At the DFT-r2SCAN level, Sr₂Au₄In₃Bi (P4̄m2) shows an electric field gradient (EFG) Vzz at strontium nuclei of 1.31 ×10²¹ V/m², an asymmetry parameter η of the Sr EFG tensor of 0.90, a magnitude of CQ(Sr) of 9.69 MHz, a highest ν_NQR(Sr) of 1.50 MHz, an electric field gradient (EFG) Vzz at bismuth nuclei of -26.0 ×10²¹ V/m² and an asymmetry parameter η of the Bi EFG tensor of 0.00.